DFT results

[r²SCAN] MgSrBaSi2O7 (space group P21): rms atomic displacement of barium per Cartesian direction at 298 K = 0.086 angstrom, rms atomic displacement of strontium per Cartesian direction at 298 K = 0.087 angstrom, rms atomic displacement of magnesium per Cartesian direction at 298 K = 0.079 angstrom, rms atomic displacement of silicon per Cartesian direction at 298 K = 0.071 angstrom, rms atomic displacement of oxygen per Cartesian direction at 298 K = 0.094 angstrom
[r²SCAN] PbDyCuSe3 (space group Pnma): rms atomic displacement of lead per Cartesian direction at 298 K = 0.176 angstrom, rms atomic displacement of dysprosium per Cartesian direction at 298 K = 0.097 angstrom, rms atomic displacement of copper per Cartesian direction at 298 K = 0.130 angstrom, rms atomic displacement of selenium per Cartesian direction at 298 K = 0.100 angstrom
[r²SCAN] TaGaPtO6 (space group P42nm): rms atomic displacement of platinum per Cartesian direction at 298 K = 0.046 angstrom, rms atomic displacement of gallium per Cartesian direction at 298 K = 0.062 angstrom, rms atomic displacement of tantalum per Cartesian direction at 298 K = 0.056 angstrom, rms atomic displacement of oxygen per Cartesian direction at 298 K = 0.071 angstrom
[r²SCAN] neodymium disulfide (NdS2) (space group P21/c): rms atomic displacement of neodymium per Cartesian direction at 298 K = 0.082 angstrom, rms atomic displacement of sulfur per Cartesian direction at 298 K = 0.089 angstrom
[r2SCAN+rVV10] Rb3Se2S (space group P-62m): rms atomic displacement of rubidium per Cartesian direction at 298 K = 0.162 angstrom, rms atomic displacement of selenium per Cartesian direction at 298 K = 0.160 angstrom, rms atomic displacement of sulfur per Cartesian direction at 298 K = 0.159 angstrom
[r²SCAN] YGe (space group Pnma): rms atomic displacement of yttrium per Cartesian direction at 298 K = 0.074 angstrom, rms atomic displacement of germanium per Cartesian direction at 298 K = 0.080 angstrom
[r²SCAN] Sr3P14 (space group P21/c): rms atomic displacement of strontium per Cartesian direction at 298 K = 0.146 angstrom, rms atomic displacement of phosphorus per Cartesian direction at 298 K = 0.127 angstrom
[r2SCAN+rVV10] FrLiPo (space group P4/nmm): rms atomic displacement of francium per Cartesian direction at 298 K = 0.160 angstrom, rms atomic displacement of lithium per Cartesian direction at 298 K = 0.172 angstrom, rms atomic displacement of polonium per Cartesian direction at 298 K = 0.139 angstrom
[r²SCAN] Ca2TeO5 (space group C2/c): rms atomic displacement of calcium per Cartesian direction at 298 K = 0.079 angstrom, rms atomic displacement of tellurium per Cartesian direction at 298 K = 0.055 angstrom, rms atomic displacement of oxygen per Cartesian direction at 298 K = 0.086 angstrom
[r²SCAN] Na2ZnO2 (space group P21/c): rms atomic displacement of sodium per Cartesian direction at 298 K = 0.115 angstrom, rms atomic displacement of zinc per Cartesian direction at 298 K = 0.091 angstrom, rms atomic displacement of oxygen per Cartesian direction at 298 K = 0.099 angstrom
[r²SCAN] EuIr4In2Ge4 (space group I-42m): rms atomic displacement of europium per Cartesian direction at 298 K = 0.095 angstrom, rms atomic displacement of iridium per Cartesian direction at 298 K = 0.062 angstrom, rms atomic displacement of indium per Cartesian direction at 298 K = 0.085 angstrom, rms atomic displacement of germanium per Cartesian direction at 298 K = 0.073 angstrom
[r2SCAN+U] diiron trioxide (Fe2O3) (space group Ia-3): rms atomic displacement of iron per Cartesian direction at 298 K = 0.064 angstrom, rms atomic displacement of oxygen per Cartesian direction at 298 K = 0.071 angstrom
[r²SCAN] CdK6F8 (space group Fm-3m): rms atomic displacement of potassium per Cartesian direction at 298 K = 0.133 angstrom, rms atomic displacement of cadmium per Cartesian direction at 298 K = 0.108 angstrom, rms atomic displacement of fluorine per Cartesian direction at 298 K = 0.131 angstrom
[r²SCAN] Cu2SiS3 (space group Fdd2): rms atomic displacement of copper per Cartesian direction at 298 K = 0.121 angstrom, rms atomic displacement of silicon per Cartesian direction at 298 K = 0.082 angstrom, rms atomic displacement of sulfur per Cartesian direction at 298 K = 0.089 angstrom
[r²SCAN] wurtzite-stannite ZnAg2SiS4: rms atomic displacement of silver per Cartesian direction at 298 K = 0.166 angstrom, rms atomic displacement of zinc per Cartesian direction at 298 K = 0.121 angstrom, rms atomic displacement of silicon per Cartesian direction at 298 K = 0.095 angstrom, rms atomic displacement of sulfur per Cartesian direction at 298 K = 0.110 angstrom
[r²SCAN] CoMnTiSi (space group F-43m): rms atomic displacement of titanium per Cartesian direction at 298 K = 0.053 angstrom, rms atomic displacement of manganese per Cartesian direction at 298 K = 0.051 angstrom, rms atomic displacement of cobalt per Cartesian direction at 298 K = 0.054 angstrom, rms atomic displacement of silicon per Cartesian direction at 298 K = 0.059 angstrom